First-principles data

Q: What does HSE06 hybrid DFT give for rhombohedral Zn3FeInO6 [R3m, #160]?
A: The theoretical band gap is 3.1 eV.

Q: What does r2SCAN meta-GGA give for rhombohedral SrPd4AlSn2 [R-3m, #166] (remark: metallic, and in good metals electrons carry most of the heat)?
A: The B/G ratio is 2.75, the P-wave velocity VP is 3.84 km s⁻¹, the S-wave velocity VS is 1.90 km s⁻¹, the vm is 2.14 km s⁻¹, the Debye temperature (ΘD) is 234 K and the glass limit of κ_lat is 0.58 W/m-K.

Task: estimate the r2SCAN meta-GGA result for cubic AuPbBi [F-43m, #216].
Answer: wavenumber of the lowest-lying optical phonon at the Brillouin zone centre (negative if imaginary) 60.90 cm-1

Q: What does DFT (PBEsol) give for trigonal SrV2PdO8 [P-3, #147]?
A: The compression modulus is 40 GPa.